Computed values

At the DFT-r2SCAN level, CsNbWO6 [Cc] shows a total (electronic + ionic) dielectric constant of 50.2.

At the r2SCAN and PBEsol+U level, tetragonal Cu₂InO₄ (copper indium oxide) [I4₁/a, no. 88] shows a total (electronic + ionic) dielectric constant of 17.4.